Calculated properties

| Crystal | Space group | Functional | Remark | Result |
|---|---|---|---|---|
| cubic Nb6RhAl | Pm-3 | r²SCAN | - | elastic constant C11 346 GPa; elastic constant C12 112 GPa; elastic constant C44 70.9 GPa |
| junction between potassium niobate and BaZrxGe1−xO3 (x = 0.25) on KNbO3(001) | - | a dielectric-dependent hybrid + spin-orbit coupling | this method failed a lab check: barrier for electrons | CBM of BaZr0.25Ge0.75O3 relative to KNbO3 1.022 eV |